DFT results

1. B<sub>13</sub>C<sub>2</sub>Li (space group Imma, #74), P<sub>C</sub>: r²SCAN with HSE06 band edges unpaired electrons (charge +1) 0.00, unpaired electrons (charge 0) 1, unpaired electrons (charge -1) 0.00